Simulation summary

Q: What does r²SCAN give for the europium aluminum sulfide EuAl$_{4}$S$_{7}$ [Pmn2$_{1}$, orthorhombic]?
A: The net spin moment is 0.58 Bohr magnetons per atom.

Task: estimate the rVV10 result for BiSb$_{3}$Se$_{3}$ [R$\bar{3}$m, rhombohedral].
Answer: near-Fermi-level density of states (DOS, window half-width ≈ 0.4 eV) 0.121 states/eV per atom